Calculated properties

At the r2SCAN meta-GGA level, YO (R-3m) shows a PDOS(EF) of yttrium 4d orbitals per eV per atom of Y of 0.31 and a PDOS(EF) of oxygen 2p orbitals per eV per atom of O of 0.013.
At the r2SCAN meta-GGA level, TiCoIrIn (F-43m) shows a PDOS(EF) of titanium 3d orbitals per eV per atom of Ti of 0.50, a PDOS(EF) of cobalt 3d orbitals per eV per atom of Co of 0.27, a PDOS(EF) of iridium 5d orbitals per eV per atom of Ir of 0.26, a PDOS(EF) of indium 5s orbitals per eV per atom of In of 0.020 and a PDOS(EF) of indium 5p orbitals per eV per atom of In of 0.19.
According to r2SCAN meta-GGA, Sr4MgIn (P4/mmm) has a PDOS(EF) of strontium 4d orbitals per eV per atom of Sr of 0.54, a PDOS(EF) of indium 5s orbitals per eV per atom of In of 0.040 and a PDOS(EF) of indium 5p orbitals per eV per atom of In of 0.54.
According to r2SCAN meta-GGA, Ba3Ag2Sn9 (Immm) has a PDOS(EF) of barium 5d orbitals per eV per atom of Ba of 0.18, a PDOS(EF) of silver 4d orbitals per eV per atom of Ag of 0.041, a PDOS(EF) of tin 5s orbitals per eV per atom of Sn of 0.038 and a PDOS(EF) of tin 5p orbitals per eV per atom of Sn of 0.24.
According to r2SCAN meta-GGA, NiPtZn6 (Fmmm) has a PDOS(EF) of nickel 3d orbitals per eV per atom of Ni of 0.49, a PDOS(EF) of platinum 5d orbitals per eV per atom of Pt of 0.18 and a PDOS(EF) of zinc 3d orbitals per eV per atom of Zn of 0.008.
At the r2SCAN+rVV10 level, BaAlAs2 (Immm) shows a PDOS(EF) of barium 5d orbitals per eV per atom of Ba of 0.075, a PDOS(EF) of aluminum 3p orbitals per eV per atom of Al of 0.045, a PDOS(EF) of arsenic 4s orbitals per eV per atom of As of 0.016 and a PDOS(EF) of arsenic 4p orbitals per eV per atom of As of 0.41.
At the r2SCAN meta-GGA level, WCo3 (I4/mmm) shows a PDOS(EF) of tungsten 5d orbitals per eV per atom of W of 0.36 and a PDOS(EF) of cobalt 3d orbitals per eV per atom of Co of 0.51.
At the r2SCAN meta-GGA level, Zr6AgAl (I4/mmm) shows a PDOS(EF) of zirconium 4d orbitals per eV per atom of Zr of 1.13, a PDOS(EF) of silver 4d orbitals per eV per atom of Ag of 0.12 and a PDOS(EF) of aluminum 3p orbitals per eV per atom of Al of 0.72.
According to r2SCAN meta-GGA, SrAu2Ge2 (I4/mmm) has a PDOS(EF) of strontium 4d orbitals per eV per atom of Sr of 0.28, a PDOS(EF) of gold 5d orbitals per eV per atom of Au of 0.10, a PDOS(EF) of germanium 4s orbitals per eV per atom of Ge of 0.046 and a PDOS(EF) of germanium 4p orbitals per eV per atom of Ge of 0.36.
According to r2SCAN meta-GGA, RhGaAl (I4mm) has a PDOS(EF) of rhodium 4d orbitals per eV per atom of Rh of 0.48, a PDOS(EF) of gallium 4s orbitals per eV per atom of Ga of 0.027, a PDOS(EF) of gallium 4p orbitals per eV per atom of Ga of 0.16 and a PDOS(EF) of aluminum 3p orbitals per eV per atom of Al of 0.13.
According to r2SCAN meta-GGA, TiFe2Ni9 (P4/mmm) has a PDOS(EF) of titanium 3d orbitals per eV per atom of Ti of 0.35, a PDOS(EF) of iron 3d orbitals per eV per atom of Fe of 0.21 and a PDOS(EF) of nickel 3d orbitals per eV per atom of Ni of 0.65.
At the r2SCAN+rVV10 level, CaBi3Se6 (P2_1/m) shows a PDOS(EF) of calcium 3d orbitals per eV per atom of Ca of 0.072, a PDOS(EF) of bismuth 6s orbitals per eV per atom of Bi of 0.13, a PDOS(EF) of bismuth 6p orbitals per eV per atom of Bi of 0.045 and a PDOS(EF) of selenium 4p orbitals per eV per atom of Se of 0.52.
According to r2SCAN meta-GGA, Sr3PtAu2 (Cmmm) has a PDOS(EF) of strontium 4d orbitals per eV per atom of Sr of 0.70, a PDOS(EF) of platinum 5d orbitals per eV per atom of Pt of 0.11 and a PDOS(EF) of gold 5d orbitals per eV per atom of Au of 0.037.
According to r2SCAN meta-GGA, La3Rh2Si4 (C2/m) has a PDOS(EF) of lanthanum 5d orbitals per eV per atom of La of 0.73, a PDOS(EF) of lanthanum 4f orbitals per eV per atom of La of 0.074, a PDOS(EF) of rhodium 4d orbitals per eV per atom of Rh of 0.51 and a PDOS(EF) of silicon 3p orbitals per eV per atom of Si of 0.41.
At the r2SCAN meta-GGA level, Hf2TaAg (P4/mmm) shows a PDOS(EF) of hafnium 5d orbitals per eV per atom of Hf of 0.69, a PDOS(EF) of tantalum 5d orbitals per eV per atom of Ta of 0.50 and a PDOS(EF) of silver 4d orbitals per eV per atom of Ag of 0.049.
At the r2SCAN meta-GGA level, Sc4FeGa12 (Im-3m) shows a PDOS(EF) of scandium 3d orbitals per eV per atom of Sc of 0.38, a PDOS(EF) of iron 3d orbitals per eV per atom of Fe of 1.06, a PDOS(EF) of gallium 4s orbitals per eV per atom of Ga of 0.055 and a PDOS(EF) of gallium 4p orbitals per eV per atom of Ga of 0.16.